vanadium fluoride (VF₄) (Pbam) by r2SCAN+U+rVV10 => formation energy relative to the convex hull 50 meV/atom, theoretical density 3.48 g/cm^3; vs measured: VF4 (hexagonal): density = 3150 kg/m³
RbRe2O4F7 (P2/c) by r2SCAN+rVV10 => formation energy relative to the convex hull 0.0 meV/atom, crystal binding energy relative to isolated atoms 4.83 eV/atom, theoretical density 5.43 g/cm^3, formation energy per atom including spin-orbit coupling -2.355 eV/atom
Hg₃OCl₂ (P1̄) by r2SCAN+rVV10 => formation energy relative to the convex hull 65 meV/atom, crystal binding energy relative to isolated atoms 1.86 eV/atom, theoretical density 7.50 g/cm^3, formation energy per atom including spin-orbit coupling -0.579 eV/atom
K4EuGe2Se6 (C2) by r2SCAN+rVV10 => formation energy relative to the convex hull 0.0 meV/atom, crystal binding energy relative to isolated atoms 3.61 eV/atom, theoretical density 3.96 g/cm^3
La₂MoSiO₈ (P2₁/c) by r2SCAN meta-GGA => formation energy relative to the convex hull 0.0 meV/atom, crystal binding energy relative to isolated atoms 6.59 eV/atom, theoretical density 5.48 g/cm^3
PbSnO4 (Cmmm) by r2SCAN meta-GGA => formation energy relative to the convex hull 17 meV/atom, crystal binding energy relative to isolated atoms 4.31 eV/atom, theoretical density 8.26 g/cm^3, formation energy per atom including spin-orbit coupling -1.353 eV/atom
cesium lithium uranium chloride (CsLiUCl₅) (C2/c) by r2SCAN+U => formation energy relative to the convex hull 41 meV/atom, theoretical density 3.34 g/cm^3
NaCa2MnCl8 (P2/m) by r2SCAN+U+rVV10 => formation energy relative to the convex hull 40 meV/atom, theoretical density 2.42 g/cm^3
AcMgGeI (R3̄m) by r2SCAN+rVV10 => formation energy relative to the convex hull 0.0 meV/atom, crystal binding energy relative to isolated atoms 3.88 eV/atom, theoretical density 5.58 g/cm^3, formation energy per atom including spin-orbit coupling -1.079 eV/atom
potassium cerium plutonium selenide (K₃Ce₂PuSe₆) (C2/m) by r2SCAN+rVV10 => formation energy relative to the convex hull 0.0 meV/atom, crystal binding energy relative to isolated atoms 4.58 eV/atom, theoretical density 5.02 g/cm^3, formation energy per atom including spin-orbit coupling -1.955 eV/atom
TbAg3(CN)6·3H2O (P63/mcm) by r2SCAN+rVV10 (remark: 4f levels left out) => formation energy relative to the convex hull 321 meV/atom, theoretical density 3.54 g/cm^3
MgScNpO6 (P-31c) by r2SCAN meta-GGA => formation energy relative to the convex hull 100 meV/atom, crystal binding energy relative to isolated atoms 6.01 eV/atom, theoretical density 6.13 g/cm^3, formation energy per atom including spin-orbit coupling -3.044 eV/atom
cesium lanthanum zinc selenide (CsLaZnSe₃) (Cmcm) by r2SCAN+rVV10 => formation energy relative to the convex hull 0.0 meV/atom, crystal binding energy relative to isolated atoms 4.14 eV/atom, theoretical density 4.94 g/cm^3
NaAgIrF6 (P-31c) by r2SCAN meta-GGA => formation energy relative to the convex hull 11 meV/atom, crystal binding energy relative to isolated atoms 3.72 eV/atom, theoretical density 5.50 g/cm^3, formation energy per atom including spin-orbit coupling -1.933 eV/atom
Ag₃RuCl₂F₆ (C2/m) by r2SCAN meta-GGA => formation energy relative to the convex hull 0.0 meV/atom, crystal binding energy relative to isolated atoms 3.35 eV/atom, theoretical density 4.91 g/cm^3
MgFe₄(PO₄)₄ (P1̄) by r2SCAN+U => formation energy relative to the convex hull 85 meV/atom, theoretical density 3.08 g/cm^3